We ran GGA-PBEsol on monoclinic Sn2Cu3Ag3 (space group #6) and found that its unit cell volume (Z = 1) is 128.7 Å³.
We ran HSE on trigonal NiLiCsF6 (space group #149) and found that its unit cell volume (9 atoms) is 149.6 Å³.
When tetragonal AgAuTi4 (space group #123) is calculated with r²SCAN, the unit cell volume is 102.2 Å³ and the number of atoms in the cell is 6.
When In3IrO6 (space group R-3) is calculated with GGA-PBEsol, the unit cell volume (hexagonal axes, Z = 6) is 759.2 Å³ and the volume per atom is 12.65 Å³.
We ran r²SCAN on orthorhombic Ag6HfY (space group #25) and found that its unit cell volume is 151.7 Å³ and its number of atoms in the cell is 8.
When monoclinic Pa2CoCeO8 (space group #10) is calculated with r2SCAN+U, the unit cell volume (12 atoms) is 152.2 Å³.
When tetragonal CdCs3BrCl4 (space group #140) is calculated with r2SCAN+rVV10, the unit cell volume (Z = 4) is 1279 Å³.
When Ti4O4TeS3 (space group I4mm) is calculated with rev-vdW-DF2, the unit cell volume is 354.9 Å³ and the number of atoms in the cell is 24.
When monoclinic Ba2SiTe4 (space group #11) is calculated with r²SCAN, the unit cell volume (Z = 2) is 535.1 Å³.
We ran GGA-PBEsol on ScInO (space group R-3m) and found that its unit cell volume (hexagonal axes) is 310.8 Å³, its number of formula units Z is 6 and its volume per atom is 17.27 Å³.
We ran r²SCAN on cubic K2CsSb and found that its unit cell volume (16 atoms) is 646.5 Å³.
When tetragonal CuNiV2Sc2 (space group #123) is calculated with GGA-PBEsol, the unit cell volume (6 atoms) is 89.87 Å³.
When chalcopyrite AlAgTe2 is calculated with revPBE+D3, the unit cell volume is 472.5 Å³ and the number of atoms in the cell is 16.
We ran r2SCAN+rVV10 on 3R-NbS2 and found that its unit cell volume (hexagonal axes, Z = 3) is 177.6 Å³.
We ran GGA-PBE on Sr3Cr2O8 (space group R-3m) and found that its unit cell volume (hexagonal axes, Z = 3) is 556.1 Å³.
We ran PET-OMat-S (machine-learned potential) on tetragonal Zn2HgS3 (space group #119) and found that its unit cell volume is 267.1 Å³ and its number of formula units Z is 2.